First-principles data

Q: What does r²SCAN give for Lu2TaAlC2 in P63/mmc?
A: The fraction of incident solar radiation absorbed by a flat surface is 44 %, the quasi-static Q_LSPR (−ε1/ε2) at 633 nm is 0.20, the reflectivity at 633 nm is 57 %, the 633 nm reflectivity contrast between light polarizations is 13 points and the ωp,mid/ωp,max (principal values) is 1.